Calculated properties

| crystal | space group | case | functional | remark | result |
|---|---|---|---|---|---|
| Rh3Hf2Y | P4/mmm | - | LDA | - | mean density of states in a window of roughly ±0.2 eV centred on EF 0.779 states/eV per atom |
| PuOCl | P4/nmm | (100) surface, 5.9 Å film | PBEsol | doubtful | mean density of states in a window of roughly ±0.2 eV centred on EF 1.937 states/eV per atom; electron spin polarization in an energy window around EF 100 % |
| In5PSb4 | R3m | +1.5% biaxial strain in the (0001) plane | HSE06 | - | mean density of states in a window of roughly ±0.2 eV centred on EF 0.029 states/eV per atom; strain energy Es 4.462 meV/atom; half-trace of the in-plane stress tensor (compression negative) 1.412 GPa |
| Cd2SrO3 | Cmmm | at the lattice parameters of SrCu2O3 | r²SCAN | - | mean density of states in a window of roughly ±0.2 eV centred on EF 0.191 states/eV per atom |
| Ag2CaLi2As2 | R-3m | uniaxial [0001] strain of +1.5%, laterally clamped | mBEEF | - | mean density of states in a window of roughly ±0.2 eV centred on EF 0.091 states/eV per atom; strain energy Es 1.203 meV/atom; uniaxial tensile stress (negative in compression) 1.340 GPa |
| Zr2SSeTe2 | P3m1 | +0.5% uniaxial strain along [11-20] | vdW-DF3-opt2 | - | mean density of states in a window of roughly ±0.2 eV centred on EF 0.255 states/eV per atom; strain energy Es 0.133 meV/atom; uniaxial tensile stress (negative in compression) 0.399 GPa |
| GaAu2Zr | Fm-3m | at the lattice parameters of ZrCu2Ga | rev-vdW-DF2 | - | mean density of states in a window of roughly ±0.2 eV centred on EF 0.297 states/eV per atom |
| In3NiRh2Y3 | P-62m | - | PBEsol | - | mean density of states in a window of roughly ±0.2 eV centred on EF 0.632 states/eV per atom |